Computed values

Compound	Space group	Case	Method	Remark	Result
amorphous Si4O5N2	-	Ir on Si's site	HSE06	this method missed its lab check in oxides; a learned potential made the glass; HSE06 spreads holes too much in silica; often inside a band	site-to-site standard deviation of the vertical transition level (0 → +1) relative to the valence band maximum 0.49 eV; site-to-site standard deviation of the vertical transition level (-1 → -2) relative to the valence band maximum 0.67 eV
InTaFe<sub>2</sub>	Fm-3m, no. 225	-	r²SCAN	-	interband contribution to ε<sub>2</sub> at 3 eV 23; interband contribution to ε<sub>2</sub> at 5 eV 8.8
GaO<sub>1.29</sub>N<sub>0.14</sub>/1L MoTe<sub>2</sub> heterojunction	-	-	dielectric-dependent PBE0	a learned potential made the glass; this method failed its lab check	theoretical dielectric film band gap (E<sub>g</sub>) 4.289 eV
AlGa<sub>2</sub>AsSe<sub>3</sub>	Cm, no. 8	-	r2SCAN+rVV10 shifted to the HSE06 gap	-	refractive index along the b axis at 589 nm 2.86; refractive index n at 27° from [100] (λ = 589 nm) 2.91; refractive index at 36° from [001] at a wavelength of 589 nm 2.94
3R-WSe2	R3m	neutral W vacancy, W-rich	r2SCAN+rVV10	-	ΔE<sub>f</sub> without atomic relaxation 5.65 eV; ΔM<sub>tot</sub> 0.0 μ_B
BeK<sub>4</sub>As<sub>2</sub>	R-3m, no. 166	-	r2SCAN+rVV10	-	elastic constant C<sub>11</sub> 33.2 GPa; elastic constant C<sub>12</sub> 11.4 GPa; elastic constant C<sub>13</sub> 7.4 GPa; elastic constant C<sub>33</sub> 47.4 GPa; elastic constant C<sub>44</sub> 4.0 GPa; elastic constant C<sub>14</sub> 1.4 GPa
BiYO<sub>2</sub>Se	P2<sub>1</sub>/m, no. 11	-	r²SCAN	-	avg. Bader vol. (Y) 13.6 Å^3; avg. Bader vol. (Bi) 20.6 Å^3; avg. Bader vol. (O) 13.6 Å^3; avg. Bader vol. (Se) 35.2 Å^3
Y5Si3N9	Cmce	-	r²SCAN	-	density ρ 5.06 g/cm^3